{"formula": "ScZn2Mg6LiO10", "sg": "C2/m", "case": "temperature: 300", "xc": "self-consistent phonons (a learned potential corrected by r2SCAN, on DFT's structure as the potential relaxed it when warm)", "vibrational entropy at 300 K by SCPH in a potential corrected to r2SCAN [J/(mol K)]": 314, "temperature from which it is stable by SCPH in a potential corrected to r2SCAN [K]": 0.0, "anharmonicity σ, without zero-point motion, at 300 K by SCPH in a potential corrected to r2SCAN": 0.20}
{"formula": "InTlBr2", "sg": "Fm-3m", "case": "temperature: 300", "xc": "self-consistent phonons (a learned potential corrected by r2SCAN+rVV10, on DFT's structure as the potential relaxed it when warm)", "vibrational entropy at 300 K by SCPH in a potential corrected to r2SCAN [J/(mol K)]": 238.0}
{"formula": "LiAt", "sg": "Fm-3m", "case": "temperature: 300", "xc": "self-consistent phonons (a learned potential corrected by r2SCAN+rVV10, on DFT's structure as the potential relaxed it when warm)", "vibrational entropy at 300 K by SCPH in a potential corrected to r2SCAN [J/(mol K)]": 91.4, "temperature from which it is stable by SCPH in a potential corrected to r2SCAN [K]": 0.0}
{"formula": "WBe4O7", "sg": "F-43m", "case": "temperature: 300", "xc": "self-consistent phonons (a learned potential corrected by r2SCAN, on DFT's structure as the potential relaxed it when warm)", "vibrational entropy at 300 K by SCPH in a potential corrected to r2SCAN [J/(mol K)]": 124, "temperature from which it is stable by SCPH in a potential corrected to r2SCAN [K]": 0.0}